Simulation summary

We ran r2SCAN on 1T-hafnium diselenide and found that its cell volume V (Z = 1) is 79.68 Å³ and its volume per atom is 26.56 Å³.

When BaBi₂B₂O₇ (R32) is calculated with HSE06, the unit cell volume (hexagonal axes) is 521.3 Å³, the number of atoms in the cell is 36 and the volume per atom is 14.48 Å³.

We ran r2SCAN on Cs₂ZrBi₂ (Ibam) and found that its unit cell volume (Z = 4) is 1003 Å³.

When rocksalt magnesium selenide is calculated with PET-MAD-S 1.6 (machine-learned potential), the unit-cell volume is 164.2 Å³ and the number of formula units Z is 4.

We ran PBE on Mn₃Pt₂ (I4/mmm) and found that its unit-cell volume (Z = 2) is 142.5 Å³ and its volume per atom is 14.25 Å³.

We ran r2SCAN on BiCuS (Pnma) and found that its cell volume V (12 atoms) is 286.6 Å³ and its volume per atom is 23.88 Å³.

When KBiTi2O6 (R3) is calculated with MACE-MPA-0 (machine-learned potential), the unit cell volume (hexagonal axes, 30 atoms) is 379.9 Å³.

When Cr₃Mo₃Ge₂ (R32) is calculated with MS-B86bl, the unit-cell volume (hexagonal axes, 24 atoms) is 322.6 Å³.

We ran PBEsol on PdNiGaAl (P4mm) and found that its volume of the unit cell is 51.94 Å³ and its number of formula units Z is 1.

We ran r2SCAN on Ti₂TaN₃ (C2/m) and found that its unit cell volume is 237.4 Å³ and its number of formula units Z is 4.

We ran r2SCAN on CaCu₂In (R3̄m) and found that its volume of the unit cell (hexagonal axes, Z = 3) is 251.9 Å³.

We ran r2SCAN+rVV10 on carbon dioxide (CO₂) (R3̄c) and found that its conventional cell volume (hexagonal axes, Z = 24) is 968.9 Å³ and its volume per atom is 13.46 Å³.

When Pb₃SnTe₄ (Cmmm) is calculated with PBE, the unit cell volume is 557.1 Å³ and the number of atoms in the cell is 16.

We ran PBE on Ta₂NbC₃ (P3̄m1) and found that its cell volume is 67.40 Å³ and its number of atoms in the cell is 6.

When Sc₃RuCoGa₄ (P6̄) is calculated with optPBE-vdW, the cell volume V (Z = 1) is 150.5 Å³.

We ran PBEsol on RuCoNi (P3m1) and found that its volume of the unit cell (Z = 1) is 34.64 Å³ and its volume per atom is 11.55 Å³.